First-principles data

| compound | space group | theory | result |
|---|---|---|---|
| GaRuCoGe | F4̄3m | r²SCAN | L* 76; CIE a* 1; b* (CIELAB color) 1; chroma (C*_ab) 1 |
| YRuF6 | R-3 | r²SCAN | net magnetization 0.12 μ_B/atom |